Simulation summary

## NaP3O8 [No. 12]
HSE06 results
unit cell volume (24 atoms): 275.2 Å³

## rock-salt CdS [Fm-3m]
AM05 results
volume of the unit cell: 158.7 Å³
number of formula units Z: 4
volume per atom: 19.84 Å³

## Cs3HI2 [No. 38]
r²SCAN+rVV10 results
conventional cell volume: 510.7 Å³
number of formula units Z: 2

## ordered Sn0.5Si0.5O2 [No. 65]
r²SCAN+rVV10 results
volume of the unit cell (12 atoms): 117.8 Å³

## CdMgS2 [No. 156]
PBE results
cell volume: 98.36 Å³
number of formula units Z: 1

## EuMg2Bi2 [No. 164]
PET-OMat-S (machine-learned potential) results
conventional cell volume: 159.3 Å³
number of atoms in the cell: 5

## Mg2Cd2S3Se [No. 123]
r2SCAN results
unit cell volume: 158.6 Å³
number of atoms in the cell: 8

## CaHf5TiTaCo7Sb7As [No. 160]
r2SCAN results
cell volume V (hexagonal axes): 1292 Å³
number of formula units Z: 3

## Ba4IrS6 [No. 167]
PBEsol results
volume of the unit cell (hexagonal axes, 66 atoms): 1708 Å³
volume per atom: 25.88 Å³

## SrTiN2 [P4/nmm]
LDA results
cell volume (Z = 2): 110.4 Å³

## RbAu [Fm-3m]
LDA results
unit cell volume (Z = 4): 285.7 Å³
volume per atom: 35.71 Å³

## PdSeIBr [No. 2]
r²SCAN+rVV10 results
unit cell volume (8 atoms): 220.6 Å³